Calculations on Na2ScO6Br (space group R-3) with HSE06 yield a volume of the conventional unit cell (hexagonal axes) of 322.9 Å³ and a number of atoms in the cell of 30. With MACE-MPA-0 (machine-learned potential), we obtain for HgCd2S3 (space group P63mc) a volume of the unit cell (12 atoms) of 319.1 Å³. With PET-OMAD-S (machine-learned potential), we obtain for In4PAs2Sb (space group Cm) a unit cell volume of 463.6 Å³, a number of formula units Z of 2 and a volume per atom of 28.97 Å³. Calculations on Sn5C4Si3 (space group P3m1) with SCAN+rVV10 yield a volume of the unit cell of 211.4 Å³ and a number of formula units Z of 1. Calculations on PdNiSi (space group P3m1) with SevenNet-0 (machine-learned potential) yield a volume of the unit cell of 80.18 Å³ and a number of formula units Z of 2. With HSE06, we obtain for MoRu3 (space group I4/mmm) a unit cell volume (Z = 2) of 110.1 Å³. With r2SCAN, we obtain for ThOs2 (space group Fd-3m) a volume of the conventional unit cell (24 atoms) of 455.3 Å³ and a volume per atom of 18.97 Å³. With PET-OMat-S (machine-learned potential), we obtain for Mg4PdIn (space group I422) a unit-cell volume (Z = 2) of 256.6 Å³. With PBEsol, we obtain for Hf3ZrC4 (space group I4/mmm) a unit-cell volume of 197.5 Å³ and a number of formula units Z of 2. Calculations on Ba4SbI5 (space group C2/m) with HSEsol yield a unit cell volume of 984.0 Å³ and a number of formula units Z of 2. Calculations on Mo3CAs (space group Cmcm) with HSE06 yield a cell volume (Z = 4) of 267.0 Å³. With PBEsol, we obtain for K5AuCl4 (space group C2/m) a cell volume V (20 atoms) of 631.9 Å³. Calculations on Ba3SrCl8 (space group Pm-3m) with PET-OMAD-S (machine-learned potential) yield a unit cell volume of 367.9 Å³, a number of atoms in the cell of 12 and a volume per atom of 30.66 Å³. With LDA, we obtain for hexagonal MoP a unit cell volume of 27.84 Å³, a number of formula units Z of 1 and a volume per atom of 13.92 Å³. Calculations on Ba8MgSc3Nb4O24 (space group Pm-3m) with r2SCAN yield a volume of the unit cell (40 atoms) of 558.0 Å³. With vdW-DF-cx, we obtain for BiSbS3 (space group R3m) a volume of the conventional unit cell (hexagonal axes) of 373.6 Å³ and a number of atoms in the cell of 15. With r2SCAN+rVV10, we obtain for MoMn3As3 (space group Cmcm) a cell volume V of 897.1 Å³ and a number of formula units Z of 8. Calculations on Y2NClI2 (space group P-4m2) with PBEsol yield a cell volume V of 151.5 Å³, a number of formula units Z of 1 and a volume per atom of 25.24 Å³. Calculations on Ba5SrS2Se4 (space group C2/m) with r2SCAN+D3(BJ)+SOC yield a conventional cell volume of 816.7 Å³ and a number of atoms in the cell of 24. Calculations on PbBe4HfO7 (space group F-43m) with r2SCAN yield a cell volume V (Z = 4) of 490.9 Å³ and a volume per atom of 9.440 Å³. With HISS+SOC, we obtain for Cd3Zn5S6Te2 (space group P3m1) a unit-cell volume of 380.0 Å³, a number of formula units Z of 1 and a volume per atom of 23.75 Å³. Calculations on fluorite-type AuGa2 with SevenNet-l3i5 (machine-learned potential) yield a unit cell volume (Z = 4) of 240.3 Å³. Calculations on Ag4PbMg7Ga4Se16 (space group P-4) with HSEsol yield a cell volume (Z = 1) of 822.7 Å³ and a volume per atom of 25.71 Å³. With r2SCAN+rVV10, we obtain for BePtSe3 (space group R3m) a cell volume V (hexagonal axes, 60 atoms) of 1170 Å³.